Calculated properties

Task: estimate the r²SCAN+rVV10 result for Cs3RbSc2Br9 (P-3m1).
Answer: unit-cell volume 557.8 Å³, number of formula units Z 1 and volume per atom 37.19 Å³

Q: What does rVV10 give for boron arsenide (BAs) (Fmm2, orthorhombic)?
A: The unit-cell volume is 155.4 Å³ and the number of formula units Z is 4.

Q: What does DFT (PBE) give for Fe4 Ni1 (I4/mmm, tetragonal)?
A: The unit-cell volume is 115.4 Å³ and the number of formula units Z is 2.

Q: What does DFT (r2SCAN) give for Pd9 Te1 Zr2 (P4/mmm, tetragonal)?
A: The unit-cell volume (12 atoms) is 196.0 Å³ and the volume per atom is 16.33 Å³.

Task: estimate the DFT (r2SCAN) result for InCl (Cmcm).
Answer: unit-cell volume 236.0 Å³, number of formula units Z 4 and volume per atom 29.50 Å³

Task: estimate the hybrid DFT (HSE06) result for Cs2MoBr5 (P4/mmm) (remark: not the ground state).
Answer: unit-cell volume (8 atoms) 328.4 Å³ and volume per atom 41.05 Å³

Task: estimate the DFT (LDA) result for N1 Ta1 Ti1 (P4/nmm, tetragonal).
Answer: unit-cell volume 72.23 Å³ and number of atoms in the cell 6

Q: What does DFT (r2SCAN) give for Be6Te5O (P31m)?
A: The unit-cell volume (12 atoms) is 231.1 Å³ and the volume per atom is 19.26 Å³.

Q: What does DFT (r2SCAN) give for VW2MnB4 (Pmm2)?
A: The unit-cell volume is 76.96 Å³ and the number of formula units Z is 1.

Task: estimate the PET-MAD-S 1.6 (machine-learned potential) result for Cd1 Pb1 S1 Se1 (Pmm2, orthorhombic).
Answer: unit-cell volume (4 atoms) 128.0 Å³

Q: What does DFT (r2SCAN) give for LaNdRhIrO6 (Cm)?
A: The unit-cell volume is 244.6 Å³, the number of formula units Z is 2 and the volume per atom is 12.23 Å³.

Task: estimate the DFT (r2SCAN) result for thallium(I) arsenate (Tl$_{3}$AsO$_{4}$) (Imm2, orthorhombic).
Answer: unit-cell volume (16 atoms) 313.9 Å³ and volume per atom 19.62 Å³

Q: What does DFT (PBEsol) give for InGa3P2As2 (R3m)?
A: The unit-cell volume (hexagonal axes) is 543.8 Å³, the number of atoms in the cell is 24 and the volume per atom is 22.66 Å³.

Q: What does DFT (PBEsol) give for Ti3S (Cmcm)?
A: The unit-cell volume (Z = 4) is 232.8 Å³.

Task: estimate the DFT (r2SCAN) result for Ba9 Ge8 Mn1 Sn9 (R3m, rhombohedral).
Answer: unit-cell volume (hexagonal axes) 2603 Å³, number of atoms in the cell 81 and volume per atom 32.14 Å³

Task: estimate the PET-OMat-S (machine-learned potential) result for La1 Lu5 Ni2 Ru4 (I4/mmm, tetragonal).
Answer: unit-cell volume (24 atoms) 453.5 Å³